LiRuBr<sub>6</sub> in R-3, No. 148; PBEsol (remark: not the ground state; doubtful); lowest zone-centre optic mode frequency (negative when imaginary): 61.54 1/cm
SnSSe in Cc; PBEsol; lowest zone-centre optic mode frequency (negative when imaginary): 39.69 1/cm; κ<sub>l</sub>,avg (300 K): 0.829 W/mK; isotropic average of the lattice thermal conductivity tensor at room temperature in the absence of isotopic disorder: 0.838 W/mK